First-principles data

MACE-MPA-0 (machine-learned potential) gives CdZnS₂ (P4̄m2) a cell volume V of 92.16 Å³ and a number of formula units Z of 1.